First-principles data

- La2Zn2SbAsO2 (P4mm), (102) surface, ending in Zn over O and As, from the bulk band edges: r2SCAN surface electron affinity 3.40 eV
- olivine-type Ca2GeS4: r2SCAN+rVV10 mean Bader charge (Ca) 1.54 e, mean Bader charge (Ge) 1.46 e, mean Bader charge (S) -1.14 e
- Ru1 Si2 Zr1 (#166): PET-OMat-S (machine-learned potential) lowest optical phonon at the zone centre (negative if imaginary) 143.4 cm⁻¹
- Ge1 Pt1 Sr2 (#11), (001) surface plane, terminated by Sr over Ge: r2SCAN tensile surface stress averaged over directions 1.7 N/m
- Ni14IrCu (Amm2): r2SCAN formation energy 0.03 eV/atom
- cubic diamond (C), N_C–S_C complex: r2SCAN (remark: N_C–S_C(-1) has rearranged away from the named sites) transition level above valence band (+1/-1) 3.48 eV
- Al3 Pd1 Sr1 (#107): r2SCAN unscreened plasma energy of free electrons 5.54 eV, lowest plasmon 12.46 eV, plasmonic quality −ε1/ε2 at 633 nm 0.85, sunlight absorbed by an opaque piece 33 %, daylight through a 10 nm film 34 %, width of hyperbolic range 0.00 eV
- Ba6 O15 Pt5 (#155): PBEsol volume 15.3 Å³/atom
- Lu1 O9 Ta3 (#26): derived from HSE06, and from the study of self-trapping (r2SCAN, with the carrier's self-interaction removed), with any spin-orbit correction computed band gap, with any spin-orbit shift, less the depth of the self-trapped hole's level 2.86 eV
- BiAsSe3 (P21/m), electrons: r2SCAN with spin–orbit coupling (remark: The undoped crystal's own electrons and holes change the coefficient by 10 μV/K or more up to 10¹⁸ per cm³ at 300 K, up to 10¹⁹ at 600 K and up to 10²⁰ at 900 K, and the second set's often at heavier doping and lower temperature too. Those values, of which some even have their sign reversed, hang on the gap, and on giving electrons and holes the same relaxation time. r2SCAN usually makes a gap too narrow. HSE06 gives these bands a gap of 0.30 eV) Seebeck coefficient at 600 K (doping 1e+18 per cm³) 24 μV/K, Seebeck coefficient at 600 K (doping 1e+19 per cm³) -114 μV/K, Seebeck coefficient at 600 K (doping 1e+20 per cm³) -184 μV/K, Seebeck coefficient at 600 K (doping 1e+21 per cm³) -50 μV/K
- Co1 La6 S14 Sn2 (#143): r2SCAN hole mass (in the ab plane) 5.1 m_e, hole mass (along c) 3.8 m_e
- Fe1 Ge5 Mn2 (#118), temp. 600 K: r2SCAN (remark: metallic, and in good metals electrons carry most of the heat; the lattice part leaves out scattering by electrons, so may be too high) lattice thermal conductivity (a) 1.4 W/(m K), lattice thermal conductivity (b) 1.4 W/(m K), lattice thermal conductivity (c) 1.0 W/(m K)
- Cr6CN2 (P-31m): r2SCAN resistivity times mean free path along worst axis 25.8 ×10⁻¹⁶ Ω m²
- ScVF7 (Cmcm): r2SCAN+U elastic constant (C44) 40.7 GPa, elastic constant (C55) 81.5 GPa, elastic constant (C66) 6.7 GPa
- Al1 Mo1 N2 (#156): PBEsol elastic Debye temperature 557.8 K
- ordered MnS0.25Te0.75 (#160), using the Zn4STe3 cell parameters: r2SCAN density of states within about 0.2 eV of the Fermi level 0.240 states/eV per atom, spin polarisation near the Fermi level -60.46 %, largest spin moment on one atom 4.505 μB
- La2 Pd6 Sb3 (#189), 121Sb Mössbauer parameters: r2SCAN isomer shift against InSb (Sb) 1.82 mm/s, quadrupole coupling (Sb) 1.31 mm/s, field gradient Vzz (Sb) -2.99 ×10²¹ V/m², field gradient's asymmetry (Sb) 0.94
- a-Ge–As–Te (31 at.% Ge, 15 at.% As and 54 at.% Te): r2SCAN with HSE06's shift (remark: a learned potential made the glass; this method failed a lab check: Tauc gap, between like materials) computed Tauc gap 0.538 eV
- Au1 In2 Pd1 (#164), (0001) surface plane, terminated by In over Pd and, on the other side, terminated by Au over In: r2SCAN mean surface energy 1.10 J/m², mean tensile surface stress averaged over directions 0.7 N/m
- C12H11NO3 (#2): r2SCAN with spin–orbit coupling r2SCAN gap with the coupling 3.36 eV
- Mg6 Zn7 (#166): r2SCAN formation energy -0.12 eV/atom
- baddeleyite (ZrO2), Ga_Zr–V_O complex: r2SCAN transition level above valence band (+2/+1) -0.15 eV, transition level above valence band (+1/-1) 2.98 eV, transition level above valence band (-1/-2) 4.24 eV, transition level above valence band (-2/-3) 4.42 eV
- C7H10N2O6 (#15): r2SCAN+rVV10 energy above hull 139 meV/atom, cohesive energy 4.79 eV/atom, density 1.79 g/cm³
- LaRhIrSnP (P4/nmm): r2SCAN electrons per atom (filled shells, Ir 5d) 8.1, band centre from the Fermi level (filled shells, Ir 5d) -2.56 eV, electrons per atom (filled shells, Sn 5s) 1.3, band centre from the Fermi level (filled shells, Sn 5s) -8.06 eV, electrons per atom (filled shells, Sn 5p) 2.7, band centre from the Fermi level (filled shells, Sn 5p) -3.33 eV
- Ac3N3Br (R-3): r2SCAN+rVV10 site moments (N) 0.05 μB
- CaCrMnP2 (I-4m2), +3% biaxial strain in the (100) plane: r2SCAN (remark: doubtful) volume 17.3 Å³/atom
- As2 Pd5 Sn1 (#71): PBEsol (remark: without LO-TO splitting) highest zone-center phonon 249 cm-1
- ordered Zr0.5Ti0.5Cu (#225): r2SCAN mean Bader charge (Zr) 1.35 e, mean Bader charge (Ti) 1.13 e, mean Bader charge (Cu) -1.24 e
- ZrC(001) (rock salt structure)/Mo(110) interface: r2SCAN+rVV10 work of separation 3.46 J/m², work of adhesion (at most twice the metal's surface energy) 3.46 J/m², contact angle 88 degrees, spacing 1.69 Å
- Ag2 Au1 Mg3 Sc2 (#115): r2SCAN resistivity times mean free path along worst axis 16.6 ×10⁻¹⁶ Ω m²
- S2 Sr1 Zn1 (#62): r2SCAN computed least direct gap 3.11 eV
- K2AgCuF6 (Fm-3m): r2SCAN+U electrons per atom (filled shells, K 3p) 6.0, band centre from the valence band top (filled shells, K 3p) -12.00 eV, electrons per atom (filled shells, Ag 4d) 9.6, band centre from the valence band top (filled shells, Ag 4d) -1.74 eV, electrons per atom (filled shells, Cu 3d) 8.9, band centre from the valence band top (filled shells, Cu 3d) -4.90 eV